DFT results

crystal & symmetry & functional & remark & net moment per formula unit [μB] \\
\hline
orthorhombic Mn₂PdCo & No. 47 & LDA & not the ground state & 5.61 \\